At the DFT-r2SCAN level, the La-Rh-In compound La4RhIn12 (space group Im-3m, cubic) shows a ħω_p of 3.3 eV, a square root of the mean-square Fermi velocity of 0.58 ×10⁶ m/s, a total DOS at the Fermi level (both spins) of 0.33 per eV per atom, a total e–ph coupling constant of 0.29, a transport electron-phonon coupling constant of 0.29 and a median phonon energy weighted by α_tr²F(ω)/ω of 11 meV.

At the PBEsol with spin–orbit coupling level, HfCuSi2 (hafnium copper silicide) (space group P4/nmm, tetragonal) shows a ħω_p of 4.4 eV, a square root of the mean-square Fermi velocity of 0.55 ×10⁶ m/s, a total DOS at the Fermi level (both spins) of 0.36 per eV per atom, a total e–ph coupling constant of 0.35, a transport electron-phonon coupling constant of 0.36 and a median phonon energy weighted by α_tr²F(ω)/ω of 22 meV.

According to DFT-r2SCAN, MgPdAgIn (space group F-43m) has a ħω_p of 8.2 eV, a square root of the mean-square Fermi velocity of 1.26 ×10⁶ m/s, a total DOS at the Fermi level (both spins) of 0.28 per eV per atom, a total e–ph coupling constant of 0.33, a transport electron-phonon coupling constant of 0.37 and a median phonon energy weighted by α_tr²F(ω)/ω of 8.9 meV.

According to DFT-r2SCAN, NbNiAs2 (niobium nickel arsenide) (space group Pnma, orthorhombic) has a ħω_p of 2.7 eV, a square root of the mean-square Fermi velocity of 0.35 ×10⁶ m/s, a total DOS at the Fermi level (both spins) of 0.36 per eV per atom, a total e–ph coupling constant of 0.30, a transport electron-phonon coupling constant of 0.31 and a median phonon energy weighted by α_tr²F(ω)/ω of 19 meV.

According to DFT-r2SCAN, Zr2N (space group I41/amd) has a ħω_p of 3.3 eV, a square root of the mean-square Fermi velocity of 0.38 ×10⁶ m/s, a total DOS at the Fermi level (both spins) of 0.45 per eV per atom, a total e–ph coupling constant of 0.48, a transport electron-phonon coupling constant of 0.52 and a median phonon energy weighted by α_tr²F(ω)/ω of 21 meV.

At the DFT-r2SCAN level, Ca3Ni7Zn2 (space group R-3m) shows a ħω_p of 2.7 eV, a square root of the mean-square Fermi velocity of 0.24 ×10⁶ m/s, an Allen–Dynes logarithmically averaged phonon energy of 18 meV, an Allen–Dynes root-mean-square phonon frequency ω_2 of 20 meV, an Eliashberg function moment 2∫ω α²F(ω) dω of 86 meV² and a phonon energy at 50% of the integrated e-ph coupling strength λ of 18 meV.